When Hf3Si2GeN8 (space group Cm) (pressure: 10 GPa) is calculated with LAK, the average electron effective mass is 0.29 m₀.
When NaPb2LaBr8 (space group P2/m) is calculated with r2SCAN + SOC, the valence-band spin-splitting energy is 0.00 meV, the VB spin-splitting coefficient α is 0.00 eV Å, the SOC-induced conduction-band spin splitting is 0.00 meV and the coefficient α of the linear-in-k spin splitting in the conduction band is 0.00 eV Å.
We ran HSE06 on the Zr_Nb defect in a-Nb2O5 (remark: this method failed its lab check; a learned potential made the glass; the carrier often lies away from the defect) and found that its site-to-site standard deviation of the ε(-1/-2) transition level relative to the valence band maximum is 0.17 eV.
When Hf2NbAlC4 (space group Pmmm) is calculated with r²SCAN, the D(E) averaged from about 0.2 eV below to about 0.2 eV above E_F is 0.127 states/eV per atom.
We ran HSE06+D3(BJ) on Hf2Sn3Se10 (space group C2/m) and found that its D(E) averaged from about 0.4 eV below to about 0.4 eV above E_F is 0.113 states/eV per atom.
When Rb5GeP3 (space group Pnma) is calculated with HSE06, the calculated band-gap energy is 1.5 eV.
We ran r²SCAN on ZrCoRu2B (space group P4/mmm) and found that its Im ε_inter at ħω = 0.5 eV is 30, its Im ε_inter at ħω = 0.75 eV is 27, its Im ε_inter at ħω = 1 eV is 19, its Im ε_inter at ħω = 1.25 eV is 17, its Im ε_inter at ħω = 1.5 eV is 17 and its Im ε_inter at ħω = 2 eV is 19.
We ran r²SCAN on La3Au9Sn2 (space group Immm) and found that its formation energy per atom is -0.6 eV atom⁻¹.
We ran r²SCAN on Ir2SnPb (space group P-6m2) and found that its formation energy per atom is 0.0 eV atom⁻¹.
We ran r²SCAN on MgZr2C (space group P6_3/mmc) (remark: metallic, and in good metals electrons carry most of the heat) and found that its bulk modulus divided by modulus of rigidity is 3.81, its longitudinal speed of sound is 5.12 km/s, its shear-wave speed c_s is 2.26 km/s, its average sound velocity is 2.55 km/s, its characteristic Debye temperature Θ is 284 K and its minimum phonon thermal conductivity is 0.75 W/(m·K).
When Pd6AuIn (space group P-6m2) is calculated with r²SCAN, the bare intraband plasma frequency ħω_p is 4.59 eV, the smallest principal value of unscreened ħω_p is 3.97 eV, the localized surface plasmon resonance quality factor −ε_1/ε_2 at 633 nm is 0.50, the fraction of incident sunlight absorbed by an opaque specimen is 35 %, the luminous transmittance of a 10 nm thick film is 28 % and the width of the hyperbolic region is 0.00 eV.
We ran r2SCAN+D3(BJ) on Hf2VS6 (space group R-3) (pressure: 2 GPa) and found that its spin polarisation in the vicinity of the Fermi level is 91.21 % and its highest spin magnetic moment among all atomic sites is 1.210 μB.